DFT results

1. Lu3C2 (space group C2/m): r²SCAN conventional cell volume 367.2 Å³, number of atoms in the cell 20
2. BaAg2SnSe4 (space group I222): PBE cell volume 473.8 Å³, number of atoms in the cell 16
3. PbSiGe2 (space group C2/m, monoclinic): r²SCAN unit-cell volume (16 atoms) 417.3 Å³
4. CsBiS2 (space group R-3m): LDA cell volume V (hexagonal axes) 344.5 Å³, number of atoms in the cell 12, volume per atom 28.71 Å³